Simulation summary

When GaP/GaAs0.8125P0.1875 on GaP(001) is calculated with HSE06 + SOC, the electron barrier from the first layer into the second is -0.008 eV, the hole barrier from the first layer into the second is -0.613 eV, the calculated first layer's gap is 2.218 eV and the calculated second layer's gap is 1.597 eV.
When the interface of Ge₀.₉₆₈₇₅Sn₀.₀₃₁₂₅ with ZnSe, (110) orientation, at the in-plane lattice constant of GaAs is calculated with HSE06 + SOC (remark: this method failed a lab check: barrier for electrons), the electron barrier from the first layer into the second is 0.110 eV.
When the interface of In₀.₁₈₇₅Al₀.₁₂₅Ga₀.₆₈₇₅As with Al₀.₅Ga₀.₅As, (001) orientation, at the in-plane lattice constant of GaAs is calculated with HSE06 + SOC, the electron barrier from the first layer into the second is 0.427 eV, the hole barrier from the first layer into the second is 0.299 eV, the calculated first layer's gap is 1.23 eV and the calculated second layer's gap is 1.96 eV.
We ran HSE06 + SOC on the interface of AlAs₀.₂₅Sb₀.₇₅ with AlSb, (001) orientation, at the in-plane lattice constant of AlSb and found that its electron barrier from the first layer into the second is 0.273 eV, its hole barrier from the first layer into the second is -0.0304 eV, its calculated first layer's gap is 1.30 eV and its calculated second layer's gap is 1.54 eV.
When the interface of NaNb₀.₅Sb₀.₅O₃ with KTa₀.₅Nb₀.₅O₃, (001) orientation, at the in-plane lattice constant of SrTiO₃ is calculated with a dielectric-dependent hybrid + SOC (remark: this method failed a lab check: barrier for electrons), the electron barrier from the first layer into the second is -0.941 eV.
When the interface of AlSb with In₀.₅₆₂₅Ga₀.₄₃₇₅As₀.₃₇₅Sb₀.₆₂₅, (001) orientation, at the in-plane lattice constant of GaSb is calculated with HSE06 + SOC, the electron barrier from the first layer into the second is -0.925 eV, the hole barrier from the first layer into the second is -0.302 eV, the calculated first layer's gap is 1.456 eV and the calculated second layer's gap is 0.229 eV.
When the interface of In₀.₇₅Ga₀.₂₅As with Al₀.₉₃₇₅Ga₀.₀₆₂₅As₀.₃₁₂₅Sb₀.₆₈₇₅, (001) orientation, at the in-plane lattice constant of In₀.₇₅Ga₀.₂₅As is calculated with HSE06 + SOC, the electron barrier from the first layer into the second is 1.189 eV, the hole barrier from the first layer into the second is -0.144 eV, the calculated first layer's gap is 0.423 eV and the calculated second layer's gap is 1.469 eV.
When the interface of In₀.₇₅Ga₀.₂₅As₀.₈₁₂₅Sb₀.₁₈₇₅ with In₀.₆₂₅Al₀.₃₇₅As₀.₇₅Sb₀.₂₅, (001) orientation, at the in-plane lattice constant of InAs is calculated with HSE06 + SOC, the electron barrier from the first layer into the second is 0.461 eV, the hole barrier from the first layer into the second is 0.0877 eV, the calculated first layer's gap is 0.164 eV and the calculated second layer's gap is 0.713 eV.
We ran HSE06 + SOC on In0.75Al0.25As0.375Sb0.625/GaSb on GaSb(001) and found that its electron barrier from the first layer into the second is 0.254 eV, its hole barrier from the first layer into the second is -0.149 eV, its calculated first layer's gap is 0.485 eV and its calculated second layer's gap is 0.589 eV.
We ran HSE06 + SOC on the interface of In₀.₆₈₇₅Ga₀.₃₁₂₅P with Al₀.₈₇₅Ga₀.₁₂₅As, (001) orientation, at the in-plane lattice constant of GaAs₀.₈₇₅Sb₀.₁₂₅ and found that its electron barrier from the first layer into the second is 0.246 eV, its hole barrier from the first layer into the second is 0.0227 eV, its calculated first layer's gap is 1.65 eV and its calculated second layer's gap is 1.92 eV.